| compound | space group | case | theory | result |
|---|---|---|---|---|
| monoclinic ZnWO4 | - | temperature: 600 K | r2SCAN | lattice thermal conductivity 2.5 W/(m K); isotopically pure lattice thermal conductivity 2.5 W/(m K); lattice thermal conductivity in 100 nm grains 2.3 W/(m K); lattice thermal diffusivity 0.72 mm²/s; isochoric heat capacity 3.46 MJ/(m³ K); heat capacity weighted anharmonic linewidth percent of frequency 5.5 |
| LaScC | Pmmn | - | r2SCAN+rVV10 | absorption of a small sphere in water (400 to 700 nm) 17 μm²/μm³; absorption of a small sphere in water (700 to 1350 nm) 7.1 μm²/μm³ |